Zr4CrBi2 in I4/mcm
functional: r2SCAN
net spin moment: 0.00 μB per atom

Dy12Ge5S28 in P1, #1
functional: r2SCANh
high-frequency relative permittivity: 6.58

CaAl2As2 in P63/mmc, #194
functional: HSE06
calculated band gap: 0.79 eV

RbK3Mg2Sn2 in Pm, #6
functional: r2SCAN
formation energy: -0.24 eV per atom

YBiIrO6 in P-31c, #163
functional: r2SCAN
atomic volume: 13.9 Å^3/atom

C(111) [Fd-3m]/GeTe(100) [Fm-3m] interface
functional: r2SCAN+rVV10
shortest distance across the interface: 2.08 angstrom

CdGeO3 in R-3c
functional: LDA
calculated direct gap Eg,dir: 1.067 eV

Sb2O5 in Cmcm, #63
functional: r2SCAN
EFG Vzz (Sb): 16.5 ×10²¹ V/m²
electric field gradient asymmetry η at the antimony nucleus: 0.54
Sb NQCC (absolute value): 217 MHz
highest-frequency Sb NQR line: 61.8 MHz